Crystal & Space group & Functional & Frequency of the strongest IR mode [cm⁻¹] & IR intensity of the most intense mode [km/mol] & ΣI_IR [km/mol] & Highest polar longitudinal optical phonon frequency [cm⁻¹] \\
\hline
half-Heusler CoHfSb & F$\bar{4}$3m, #216 & r2SCAN & 236 & 1404 & 1435 & 287 \\
Bi(BF4)3 & P63/m & r2SCAN & 889 & 3131 & 9182 & 1316 \\
Ca$_{2}$ZrTiO$_{6}$ (calcium zirconium titanium oxide) & P2$_{1}$/c, #14 & r2SCAN & 184 & 2819 & 15718 & 746 \\